Simulation summary

Formula; Method; Remark; Result
Fm-3m ThGe(100) on Fm-3m TaN(100); r2SCAN+rVV10; -; "ideal work of separation 2.12 J m-2; shortest distance across the interface 2.46 Å; ΔΦ (ThGe relative to TaN) 0.80 eV"
Fm-3m Ni(111) on F-43m BP(111)B; r2SCAN+rVV10; this method failed a lab check: work of separation; ideal work of separation 3.11 J m-2
rhombohedral Ba2NF(0001) on top of orthorhombic GeSe(100); r2SCAN+rVV10; -; "ideal work of separation 0.45 J m-2; shortest distance across the interface 2.24 Å; dipole potential step across the interface -0.83 eV"
hexagonal Dy(10-10) on top of hexagonal AlB2(0001), fit 2; r2SCAN+rVV10; -; "ideal work of separation 4.10 J m-2; shortest distance across the interface 2.42 Å; ΔΦ (Dy relative to AlB2) -2.59 eV"
F-43m BN(110) on Cc Cu2GeS3(010); r2SCAN+rVV10; -; "ideal work of separation 1.02 J m-2; shortest distance across the interface 1.98 Å; dipole potential step across the interface 0.0485 eV"
tetragonal CdGeAs2(100) on top of cubic CdS(100), fit 2; r2SCAN+rVV10; -; "work of separation W_sep 1.73 J m-2; minimum film–substrate interatomic distance 2.34 Å; potential energy step across the interfacial dipole layer -1.66 eV"
P63/mmc Pt2Si3(0001) on I41/amd ZrSiO4(100); r2SCAN+rVV10; this method failed a lab check: work of separation; ideal work of separation 1.23 J m-2
P21/m ZrSe3(001) on F-43m AlAs(100); r2SCAN+rVV10; -; "ideal work of separation 0.493 J m-2; shortest distance across the interface 2.47 Å; dipole potential step across the interface -0.421 eV"
P-3m1 MgCl2(0001) on I-42d CuAlS2(101); r2SCAN+rVV10; -; "ideal work of separation 0.166 J m-2; shortest distance across the interface 3.37 Å; dipole potential step across the interface -0.0554 eV"
tetragonal SnO2(110) on top of cubic BaF2(110); r2SCAN+rVV10; -; "ideal work of separation 0.920 J m-2; shortest distance across the interface 2.02 Å; dipole potential step across the interface 3.65 eV"
trigonal NiTe2(0001) on top of trigonal MgBr2(0001); r2SCAN+rVV10; this method failed a lab check: work of separation; ideal work of separation 0.25 J m-2
P-3m1 TiTe2(0001) on Fm-3m CaTe(100); r2SCAN+rVV10; this method failed a lab check: work of separation; ideal work of separation 0.314 J m-2
tetragonal AlInAs2(100) [zincblende (110)] on top of tetragonal Bi2OS2(001); r2SCAN+rVV10; -; "ideal work of separation 0.52 J m-2; shortest distance across the interface 2.43 Å; dipole potential step across the interface 0.48 eV"
face-centered cubic Pd(111) on top of cubic spinel ZnAl2S4(110), fit 2; r2SCAN+rVV10; this method failed a lab check: work of separation; ideal work of separation 1.54 J m-2
monoclinic TaSb2(20-1) on top of cubic CsH(100); r2SCAN+rVV10; this method failed a lab check: work of separation; ideal work of separation 0.429 J m-2
trigonal Sb2Te(0001) on top of rhombohedral RbSmS2(0001); r2SCAN+rVV10; this method failed a lab check: work of separation; ideal work of separation 0.23 J m-2
orthorhombic SrV2O6(100) on top of tetragonal SrS2(100); r2SCAN+rVV10; -; "ideal work of separation 0.531 J m-2; shortest distance across the interface 2.53 Å; dipole potential step across the interface 1.53 eV"
cubic CoSi2(111) on top of cubic ScPd3(111); r2SCAN+rVV10; -; "ideal work of separation 3.49 J m-2; shortest distance across the interface 2.26 Å; ΔΦ (CoSi2 relative to ScPd3) 0.71 eV"
film of Cd(0001) on O-ended delafossite-type PtCoO2(0001); r2SCAN+rVV10; this method failed its lab check; "ideal work of separation 2.46 J m-2; adhesion energy Wad (capped at twice the metal's surface energy) 0.92 J m-2; angle of contact 0 degrees"
Pm-3m AuZn(100) on R-3m BaSiF6(10-10); r2SCAN+rVV10; this method failed a lab check: work of separation; ideal work of separation 0.39 J m-2
Cmcm VB(010) on R3m BaTiO3(11-20); r2SCAN+rVV10; this method failed a lab check: work of separation; ideal work of separation 2.12 J m-2
I4/m Ti5Se4(110) on Pnma GeS(100); r2SCAN+rVV10; this method failed a lab check: work of separation; ideal work of separation 0.57 J m-2
orthorhombic Ru5Si3(100) on top of α-GaF3(0001); r2SCAN+rVV10; this method failed a lab check: work of separation; ideal work of separation 1.62 J m-2
rhombohedral Bi2GeTe4(0001) on top of orthorhombic SrV2O6(100); r2SCAN+rVV10; -; "ideal work of separation 0.17 J m-2; shortest distance across the interface 2.89 Å; dipole potential step across the interface -1.47 eV"
tetragonal Ni3P(110) on top of monoclinic Zn2V2O7(021); r2SCAN+rVV10; this method failed a lab check: work of separation; ideal work of separation 0.875 J m-2
cubic InAs(110) on top of tetragonal CuInSe2(110); r2SCAN+rVV10; -; "ideal work of separation 1.21 J m-2; shortest distance across the interface 2.34 Å; dipole potential step across the interface -0.237 eV"
R3m InSe(0001) on P-3m1 HfS2(0001); r2SCAN+rVV10; -; "ideal work of separation 0.217 J m-2; shortest distance across the interface 3.50 Å; dipole potential step across the interface -0.00691 eV"
hexagonal Ta3AlC2(0001) on top of orthorhombic NbB(010); r2SCAN+rVV10; -; "ideal work of separation 4.73 J m-2; shortest distance across the interface 2.70 Å; ΔΦ (Ta3AlC2 relative to NbB) 0.96 eV"
Fm-3m NaBr(100) on F-43m AlSb(100), fit 2; r2SCAN+rVV10; -; "ideal work of separation 0.249 J m-2; shortest distance across the interface 2.53 Å; dipole potential step across the interface -0.911 eV"
rhombohedral Bi2Te3(0001) on top of cubic LaN(100); r2SCAN+rVV10; -; "ideal work of separation 0.64 J m-2; shortest distance across the interface 2.15 Å"
tetragonal TiGa3(001) on top of α-CaF2(110); r2SCAN+rVV10; this method failed a lab check: work of separation; ideal work of separation 0.73 J m-2
cubic TaIr3(100) on top of cubic TaC(100); r2SCAN+rVV10; -; "ideal work of separation 3.74 J m-2; shortest distance across the interface 2.02 Å; ΔΦ (TaIr3 relative to TaC) 1.53 eV"